Calculated properties

Q: What does r²SCAN+U give for CuMgCoF6 (copper magnesium cobalt fluoride) [No. 15]?
A: The E_hull is 59 meV/atom and the density is 4.32 g/cm³.

Task: estimate the r²SCAN+rVV10 result for K3NaU3S8 [R-3m].
Answer: E_hull 39 meV/atom, E_coh per atom 4.82 eV atom⁻¹, density 4.50 g/cm³ and formation energy with SOC -1.718 eV atom⁻¹

Task: estimate the r²SCAN+rVV10 result for Y(NH3)Br3 [No. 2].
Answer: E_hull 2 meV/atom, E_coh per atom 3.89 eV atom⁻¹ and density 3.44 g/cm³

Task: estimate the r²SCAN+rVV10 result for Eu(H2PO4)2·H2O [No. 2].
Answer: E_hull 15 meV/atom, E_coh per atom 4.65 eV atom⁻¹ and density 3.07 g/cm³

Task: estimate the r²SCAN+U+rVV10 result for TlMoOI4 [No. 5].
Answer: E_hull 105 meV/atom, density 6.08 g/cm³ and formation energy with SOC -0.667 eV atom⁻¹

Task: estimate the r²SCAN+U+rVV10 result for Na3Tl3FeBr8 [C2/m].
Answer: E_hull 46 meV/atom, density 4.87 g/cm³ and formation energy with SOC -1.195 eV atom⁻¹

Q: What does r²SCAN+rVV10 give for Rb2Na2GeS4 [C2/c]?
A: The E_hull is 0.0 meV/atom, the E_coh per atom is 3.45 eV atom⁻¹ and the density is 2.82 g/cm³.

Q: What does r2SCAN give for PbNb2O6 (lead niobium oxide) [No. 146]?
A: The E_hull is 0.0 meV/atom, the E_coh per atom is 6.24 eV atom⁻¹, the density is 6.57 g/cm³ and the formation energy with SOC is -2.568 eV atom⁻¹.
Experimentally, PbNb2O6 (phase not stated) has a density of 6.6 g/cm³ (298 K).

Task: estimate the r2SCAN result for thortveitite-type Ca2As2O7.
Answer: E_hull 9 meV/atom, E_coh per atom 4.98 eV atom⁻¹ and density 3.59 g/cm³

Q: What does r2SCAN give for Pb2Bi2O7 (lead bismuth oxide) [No. 8]?
A: The E_hull is 65 meV/atom, the E_coh per atom is 3.80 eV atom⁻¹, the density is 9.74 g/cm³ and the formation energy with SOC is -0.935 eV atom⁻¹.

Q: What does r2SCAN give for Fr2TlF5 (francium thallium fluoride) [No. 123]?
A: The E_hull is 0.0 meV/atom, the density is 6.04 g/cm³ and the formation energy with SOC is -2.499 eV atom⁻¹.

Task: estimate the r²SCAN+U result for MnV2O6 [C2/m].
Answer: E_hull 0.0 meV/atom and density 3.57 g/cm³

Q: What does r²SCAN+rVV10 give for Ba2PdAsH [No. 11]?
A: The E_hull is 15 meV/atom, the E_coh per atom is 3.82 eV atom⁻¹ and the density is 5.84 g/cm³.

Q: What does r²SCAN+rVV10 give for K3Pb2USe6 (potassium lead uranium selenide) [No. 12]?
A: The E_hull is 0.0 meV/atom, the E_coh per atom is 3.87 eV atom⁻¹, the density is 5.66 g/cm³ and the formation energy with SOC is -1.236 eV atom⁻¹.

Q: What does r²SCAN+rVV10 give for LiAuCl4 [C2/c]?
A: The E_hull is 0.0 meV/atom, the E_coh per atom is 2.83 eV atom⁻¹, the density is 4.20 g/cm³ and the formation energy with SOC is -1.061 eV atom⁻¹.

Task: estimate the r²SCAN+rVV10 result for Rb3YSc2Te6 (rubidium yttrium scandium telluride) [No. 12].
Answer: E_hull 5 meV/atom, E_coh per atom 4.06 eV atom⁻¹, density 4.79 g/cm³ and formation energy with SOC -1.523 eV atom⁻¹

Q: What does r2SCAN give for CaSbF5 [No. 57]?
A: The E_hull is 12 meV/atom, the E_coh per atom is 4.51 eV atom⁻¹, the density is 4.41 g/cm³ and the formation energy with SOC is -3.218 eV atom⁻¹.

Q: What does r²SCAN+rVV10 give for RbKMg2Sb2 (rubidium potassium magnesium antimonide) [No. 99]?
A: The E_hull is 3 meV/atom, the E_coh per atom is 2.56 eV atom⁻¹, the density is 3.55 g/cm³ and the formation energy with SOC is -0.735 eV atom⁻¹.

Q: What does r²SCAN+rVV10 give for C18H33N3O5 [No. 1]?
A: The E_hull is 161 meV/atom, the E_coh per atom is 4.41 eV atom⁻¹ and the density is 1.25 g/cm³.

Task: estimate the r²SCAN+rVV10 result for Sr3Ce2ThAs6 (strontium cerium thorium arsenide) [No. 12].
Answer: E_hull 1 meV/atom, E_coh per atom 4.82 eV atom⁻¹, density 5.91 g/cm³ and formation energy with SOC -1.553 eV atom⁻¹

Task: estimate the r2SCAN result for YAgS2 (yttrium silver sulfide) [No. 62].
Answer: E_hull 44 meV/atom, E_coh per atom 4.75 eV atom⁻¹ and density 5.25 g/cm³

Task: estimate the r²SCAN+rVV10 result for C16H10CoN12 [C2/m].
Answer: E_hull 283 meV/atom, E_coh per atom 5.23 eV atom⁻¹ and density 1.64 g/cm³

Q: What does r²SCAN+rVV10 give for K3Bi2CrSe6 (potassium bismuth chromium selenide) [No. 12]?
A: The E_hull is 35 meV/atom, the E_coh per atom is 3.28 eV atom⁻¹, the density is 5.29 g/cm³ and the formation energy with SOC is -0.911 eV atom⁻¹.

Q: What does r²SCAN+U give for SrMnP2O7 [No. 14]?
A: The E_hull is 0.0 meV/atom and the density is 3.62 g/cm³.